{"compound": "CrB-type YSi", "space_group": "Cmcm", "system": "(010) surface", "method": "RPBE", "nitrogen adsorption energy calculated with the RPBE functional [eV]": -0.62}
{"compound": "Ca4P2S", "space_group": "#65", "system": "(201) facet", "method": "RPBE", "nitrogen adsorption energy calculated with the RPBE functional [eV]": 0.74}